Computed values

PBEsol predicts that monoclinic Sn₃Si₅GeC₃ in #8 has a unit-cell volume (24 atoms) of 434.8 Å³ and a volume per atom of 18.11 Å³. r²SCAN gives monoclinic Ge₄Sn₂S₄TeSe in #8 (remark: doubtful: it relaxed to a cell whose proportions differ from the given one's by over 8%) a conventional cell volume of 588.6 Å³ and a number of atoms in the cell of 24. PBE predicts that rock-salt PbTe in Fm-3m has a unit-cell volume (8 atoms) of 283.5 Å³. r²SCAN predicts that orthorhombic Pt₃Zr₂Si₄ in #64 has a cell volume V (Z = 4) of 562.4 Å³. r²SCAN predicts that Cu3Au-type SnPt₃ has a unit-cell volume of 65.23 Å³ and a number of formula units Z of 1. MEAM (force field) predicts that Fe3CoNi8 in P2/m has a unit-cell volume (12 atoms) of 134.8 Å³ and a volume per atom of 11.24 Å³. PBEsol gives monoclinic Co₂FeMn in #10 a conventional cell volume (Z = 1) of 43.70 Å³. PBEsol gives orthorhombic Ta₃B₄ in #71 a conventional cell volume (Z = 2) of 143.0 Å³ and a volume per atom of 10.22 Å³. HSE12+SOC gives orthorhombic In₅Hf₃ in #65 a unit cell volume of 347.1 Å³ and a number of atoms in the cell of 16. r²SCAN+U+rVV10 predicts that monoclinic VCs₃Cl₆ in #14 has a cell volume V of 676.8 Å³, a number of atoms in the cell of 20 and a volume per atom of 33.84 Å³. MACE-MPA-0 (machine-learned potential) gives orthorhombic In₄NAs₃ in #38 a volume of the conventional unit cell (16 atoms) of 409.0 Å³ and a volume per atom of 25.56 Å³. r²SCAN gives monoclinic Ac₂Ce₃LaN₆ in #12 a unit cell volume (24 atoms) of 433.4 Å³. r²SCAN+rVV10 predicts that orthorhombic InPb₂TlS₄ in #65 has a conventional cell volume of 401.8 Å³ and a number of atoms in the cell of 16. BLYP predicts that rhombohedral HfPbO₃ in #160 has a volume of the unit cell (hexagonal axes, 15 atoms) of 227.6 Å³. PET-OMat-S (machine-learned potential) predicts that trigonal Al₂Ta₄CN in #164 has a cell volume V (Z = 1) of 114.5 Å³. PET-OMAD-S (machine-learned potential) predicts that antifluorite K₂Se has a cell volume V of 441.1 Å³ and a number of formula units Z of 4. r²SCAN gives Hf3Zr2Ge4 in P21/c a unit cell volume (Z = 2) of 338.9 Å³. r²SCAN+rVV10 gives orthorhombic IrCa₂O₅ in #62 a unit cell volume (32 atoms) of 393.9 Å³. N12 predicts that tetragonal ZnRu₂Ti₃ in #123 has a volume of the conventional unit cell of 86.69 Å³ and a number of formula units Z of 1. HSE06 predicts that monoclinic CsSO₃F in #9 has a conventional cell volume of 474.5 Å³ and a number of atoms in the cell of 24. r²SCAN gives orthorhombic TaSc₄S₂ in #63 a unit cell volume of 568.3 Å³, a number of formula units Z of 4 and a volume per atom of 20.30 Å³. r²SCAN gives monoclinic YRb₂SbTe₄ in #10 a unit cell volume (Z = 1) of 302.1 Å³ and a volume per atom of 37.76 Å³. HSE06 gives orthorhombic Cu₂SiS₃ in #36 a volume of the unit cell (Z = 4) of 428.7 Å³. r²SCAN gives PrYCu2O4 in P-3m1 a unit cell volume (Z = 1) of 132.1 Å³. r²SCAN+U gives monoclinic TiFeBiSrO₆ in #4 a unit cell volume of 247.0 Å³, a number of formula units Z of 2 and a volume per atom of 12.35 Å³. PBE predicts that orthorhombic ordered SnSe₀.₅S₀.₅ in #26 has a unit-cell volume of 216.9 Å³ and a number of atoms in the cell of 8. PET-MAD-S 1.6+D3(BJ) (machine-learned potential) gives Ga3InAs4 in P3m1 a volume of the conventional unit cell of 190.8 Å³ and a number of formula units Z of 1. MACE-MPA-0 (machine-learned potential) gives hexagonal MoP a unit cell volume of 28.38 Å³ and a number of formula units Z of 1. PBEsol predicts that Y2Bi4O9 in C2/m has a unit cell volume of 457.3 Å³ and a number of formula units Z of 2. rev-vdW-DF2 predicts that trigonal WSTe in #156 has a unit-cell volume of 194.4 Å³ and a number of atoms in the cell of 9. r²SCAN gives orthorhombic Ga₄La₃Ge₄ in #71 a cell volume V of 497.6 Å³ and a number of formula units Z of 2. PBEsol gives Mn3Cr8Si5 in Pm-3m (remark: doubtful) a unit cell volume (Z = 1) of 183.4 Å³ and a volume per atom of 11.46 Å³.